{"formula": "cubic Rb2AgGdCl6", "sg": "Fm-3m, No. 225", "xc": "r2SCAN+rVV10", "Θ_CW [K]": -0.74}
{"formula": "monoclinic yttrium niobate (YNbO4)", "sg": "P2/c, No. 13", "xc": "r2SCAN+D3(BJ)", "average electron effective mass [m₀]": 1.98}
{"formula": "monoclinic La4PNTe2", "sg": "P2/m, No. 10", "xc": "r2SCAN+rVV10", "elastic constant C44 [GPa]": 54.7, "elastic constant C55 [GPa]": 53.6, "elastic constant C66 [GPa]": 39.1, "elastic constant C15 [GPa]": -19.7, "elastic constant C25 [GPa]": 19.1, "elastic constant C35 [GPa]": -0.7}
{"formula": "monoclinic BaIn2(P2O7)2", "sg": "C2/c, No. 15", "xc": "r2SCAN", "density-of-states mass of conduction electrons [m₀]": 0.51, "electron effective density of states (Nc) at 300 K [cm^-3]": 9.1e+18, "energy offset of the second conduction band from the first [eV]": 1.15, "hole effective mass m_h* [m₀]": 6.3, "valence band DOS mass [m₀]": 7.1, "N_V (300 K) [cm^-3]": 4.7e+20}
{"formula": "monoclinic SrTiVO5", "sg": "C2/c, No. 15", "xc": "r2SCAN", "formation energy [eV per atom]": -3.11}
{"formula": "hexagonal Zr2PdAl3", "sg": "P63/mmc, No. 194", "case": "Li substitutional on Pd (Li_{Pd}), 1 in every 6 substituted", "xc": "HSE06", "energy of substitution [eV]": 2.14}
{"formula": "rhombohedral GeAs2Se4", "sg": "R-3m, No. 166", "case": "n-type carriers", "xc": "HSE06 with spin–orbit coupling", "peak τ-scaled power factor σS²/τ at 300 K under the constraint abs(S) ≥ 100 μV K⁻¹ [×10¹⁰ W/(m K² s)]": 8.0}
{"formula": "InF4", "sg": "C2/m", "xc": "r2SCAN+rVV10", "electric field gradient (EFG) V_zz at indium nuclei [×10²¹ V/m²]": 4.40, "EFG asymmetry (In)": 0.28, "magnitude of the In quadrupole coupling constant [MHz]": 82.2, "highest-frequency In NQR line [MHz]": 13.6}